{"compound": "amorphous Ni55N20Al14B11", "method": "DFT (r2SCAN)", "remark": "a learned potential made the glass; this method failed its lab check", "total thermal conductivity (100 K) [W/(m K)]": 1.56, "total thermal conductivity (150 K) [W/(m K)]": 2.22, "total thermal conductivity (200 K) [W/(m K)]": 2.84, "total thermal conductivity (250 K) [W/(m K)]": 3.44, "total thermal conductivity (400 K) [W/(m K)]": 5.20, "total thermal conductivity (500 K) [W/(m K)]": 6.36}
{"compound": "amorphous Ni55N31Si14", "method": "DFT (r2SCAN)", "remark": "a learned potential made the glass; this method failed its lab check", "total thermal conductivity (600 K) [W/(m K)]": 6.39}